* MgAlON (Pca21): DFT-r2SCAN static k value 7.1
* PdB2O4 (#122), S replacing O (S_O), site 16e at 0.07 0.66 0.25: r2SCAN with HSE06 band edges ZPL position for electron capture by a center of charge +1 1.88 eV, relaxation energy for electron capture in charge state +1 0.32 eV, average phonon energy for electron capture in charge state +1 95 meV, lower bound on the HR factor for electron capture at charge +1 3.4, classical nonradiative multiphonon (NMP) barrier for electron capture in charge state +1 1.89 eV, vertical emission energy for radiative electron capture by the +1 state 1.56 eV
* TaNi2 (#65): DFT-r2SCAN min. optical phonon freq. at Γ (imag. as negative) 97.18 cm^-1
* Pb2BiNbO6 (#12): DFT-r2SCAN theoretical Eg^dir 2.134 eV
* RbBrCl2 (#166): r2SCAN + SOC SOC-corrected r2SCAN band gap 2.51 eV
* PdCrSe3 (P-31m): r2SCAN+rVV10 E_f -0.54 eV/atom
* MgF2(100) (P4_2/mnm) grown on AlF3(01-12) (R-3c): r2SCAN+rVV10 work of separation (WoS) 1.26 J/m², shortest interatomic distance across the interface 1.85 Å, interface dipole -2.00 eV
* CuPN2 (I-42d), (102) surface: r2SCAN+rVV10 surface energy 1.93 J/m²